| crystal | symmetry | case | theory | result |
|---|---|---|---|---|
| CmPt2 | Fd-3m | at 3 GPa | PBEsol | N(E) within ~0.2 eV of E_F 0.498 states/eV per atom; largest atomic spin magnetic moment 6.677 μ_B |
| alpha-WB | - | - | LDA | N(E) within ~0.2 eV of E_F 0.300 states/eV per atom |
| tetragonal NiCu2 | I4/mmm | - | PBEsol | N(E) within ~0.2 eV of E_F 0.663 states/eV per atom; ⟨v_F⟩ 4.471 10⁵ m/s |
| cubic MgScRhPt | F-43m | - | vdW-DF-C09 | N(E) within ~0.2 eV of E_F 0.480 states/eV per atom; ⟨v_F⟩ 4.166 10⁵ m/s |